SmPd5Ag4 (P-4m2); DFT (r2SCAN); phonon-limited resistivity at 300 K: 7.9 μΩ cm
WPt12Zn3 (P4/mmm); DFT (r2SCAN); states at Fermi level with spin-orbit coupling: 0.80 per eV per atom; cohesive energy with spin-orbit coupling: 4.95 eV/atom
HgIn2Se2Te2 (C2); DFT-PBEsol; lowest optical phonon at the zone centre (negative if imaginary): 37.71 cm⁻¹
ZrCu4Ag (F-43m); DFT (r2SCAN); interband ε2 (3 eV): 12; interband ε2 (5 eV): 8.7
PbSiO4 (P2/c); BEEF-vdW; formation energy: -1.67 eV per atom
Sr2Mn2BiSbH2 (P4mm); hybrid DFT (HSE06); calculated least direct gap: 1.33 eV; density: 5.67 g/cm³; energy above competing phases: -78 meV/atom
Ca8In2Bi (Immm); DFT (r2SCAN); volume: 33.1 Å³ per atom
SrLa2HfO6 (R3), electrons; r²SCAN+SOC; highest power factor over relaxation time (300 K): 3.2 ×10¹⁰ W/(m K² s); highest power factor over relaxation time (600 K): 8.5 ×10¹⁰ W/(m K² s); highest power factor over relaxation time (900 K): 14 ×10¹⁰ W/(m K² s)
Tl2Ag3(PO4)3 (C2/c); DFT (r2SCAN); electrons per atom (filled shells, P 3p): 1.1; band centre from the valence band top (filled shells, P 3p): -5.92 eV; electrons per atom (filled shells, O 2p): 5.0; band centre from the valence band top (filled shells, O 2p): -3.85 eV
In4Se (I4/m); r²SCAN+rVV10; magnetic moment: 0.00 μB per atom
Y5RuCu4 (P4/mmm); DFT (r2SCAN); interband ε2 (0.5 eV): 71; interband ε2 (0.75 eV): 41; interband ε2 (1 eV): 28; interband ε2 (1.25 eV): 15; interband ε2 (1.5 eV): 12; interband ε2 (2 eV): 11
Ti2TaZn3 (P4/mmm); DFT (r2SCAN); interband ε2 (3 eV): 15; interband ε2 (5 eV): 6.0
C16H20BrN (P2_1); r²SCAN+rVV10; electrons per atom (filled shells, Br 4p): 5.0; band centre from the valence band top (filled shells, Br 4p): -2.37 eV
Ni3Ge on ZnS(110); DFT (r2SCAN); interface energy: 1.60 J/m²
rosiaite-type calcium metaantimonate; DFT (r2SCAN); magnetic moment: 0.00 μB per atom
tungsten telluride (WTe2) (R3m); r²SCAN+rVV10; hole mass (in the ab plane): 0.92 m_e; hole mass (along c): 1.6 m_e
C6H8N10O10 (P-1); r²SCAN+rVV10; energy above hull: 554 meV/atom; cohesive energy: 4.39 eV/atom; density: 1.92 g/cm³
Sr2Ag3AlGe4 (P-4m2); DFT (r2SCAN); permittivity at 633 nm (ε1): 5.0; permittivity at 633 nm (ε2): 14
SrMo2O4(AsO4)2 (P2_1/c), at 600 kelvin; DFT (r2SCAN); lattice thermal conductivity: 1.1 W/(m K); isotopically pure lattice thermal conductivity: 1.1 W/(m K); lattice thermal conductivity in 100 nm grains: 1.1 W/(m K); lattice thermal diffusivity: 0.42 mm²/s; isochoric heat capacity: 2.66 MJ/(m³ K); heat capacity weighted anharmonic linewidth percent of frequency: 5.7
Y3BiO7 (P-1), Bi-site Fe, Wyckoff position 1b at (0, 0, 0.5); hybrid DFT (HSE06); transition level above valence band (+1/0): 0.43 eV; transition level below conduction band (+1/0): 2.62 eV; transition level above valence band (0/-1): 0.75 eV; transition level below conduction band (0/-1): 2.30 eV; transition level above valence band (-1/-3): 2.19 eV; transition level below conduction band (-1/-3): 0.86 eV
Sc2IrIn (P4/mmm); DFT (r2SCAN); absorption of a small sphere in water (400 to 700 nm): 16 μm²/μm³; absorption of a small sphere in water (700 to 1350 nm): 4.9 μm²/μm³
Li8CeSe6 (R-3); DFT (r2SCAN); calculated least direct gap: 1.17 eV
CoTcO5 (C2/c); r²SCAN+U; energy above hull: 92 meV/atom; density: 3.76 g/cm³
Sc4N3 (R-3m), (01-12)-oriented surface, terminated by half a plane of Sc, with half a plane of N, half a plane of Sc and N beneath; DFT (r2SCAN); surface energy: 1.93 J/m²